[r2SCAN + SOC] rock-salt ZnO in Fm-3m, electrons: 600 K Seebeck coefficient when doped to 1e+18 carriers per cubic centimeter = -388 μV/K, 600 K Seebeck coefficient when doped to 1e+19 carriers per cubic centimeter = -200 μV/K, 600 K Seebeck coefficient when doped to 1e+20 carriers per cubic centimeter = -64 μV/K
[r²SCAN] Zn5TeSe4 in I-4m2, No. 119: mean phonon frequency ⟨ω⟩ for Zn atoms = 144 cm-1, mean phonon frequency ⟨ω⟩ for Te atoms = 123 cm-1, mean phonon frequency ⟨ω⟩ for Se atoms = 158 cm-1
[r²SCAN] SrMgGe2O6 in C2/c, No. 15: magnitude of CQ(Mg) = 14.8 MHz, maximum magnesium nuclear quadrupole resonance (NQR) frequency = 4.45 MHz, electric field gradient (EFG) Vzz at germanium nuclei = -8.12 ×10²¹ V/m², Ge quadrupolar asymmetry parameter ηQ = 0.14, magnitude of CQ(Ge) = 38.5 MHz, maximum germanium nuclear quadrupole resonance (NQR) frequency = 6.40 MHz
[HSE06] InGaNSb in R3m, No. 160: V/N = 21.0 Å3/atom